Calculated properties

DFT (PBE) predicts that rhombohedral Al3InO6 [R-3] has a unit cell volume (hexagonal axes) of 589.0 Å³ and a number of formula units Z of 6.

DFT (PBEsol) gives Sr2Pd2H [P4/mmm] a unit cell volume (5 atoms) of 99.45 Å³.